DFT results

[r2SCAN+U shifted to the HSE06 gap] Cs2NiF5 in P4/mmm, no. 123: refractive index at 589 nm (E ⊥ c) = 1.56, index of refraction along c at a wavelength of 589 nm = 1.51
[r2SCAN+rVV10 with HSE06 band edges] Rb2Se(111)/Si(111) stack, coincidence cell 2: VBO (Rb2Se − Si) = -0.888 eV, CBO (Rb2Se − Si) = 0.627 eV
[r2SCAN+rVV10] C16H14N2O4S in P2_1, no. 4: mean atoms-in-molecules (AIM) charge on C = 0.19 e, mean atoms-in-molecules (AIM) charge on H = 0.12 e, mean atoms-in-molecules (AIM) charge on O = -1.29 e, mean atoms-in-molecules (AIM) charge on N = -1.37 e, mean atoms-in-molecules (AIM) charge on S = 3.16 e
[MACE-MPA-0 (machine-learned potential)] ordered ScTa0.5Nb0.5O4 in Pnc2, no. 30: Hill shear modulus = 94.80 GPa, E_VRH = 243.0 GPa, ν_VRH = 0.282, aggregate compressional wave velocity VP = 7.384 km/s, polycrystalline transverse sound velocity = 4.070 km/s, Debye temperature derived from elastic moduli = 591.6 K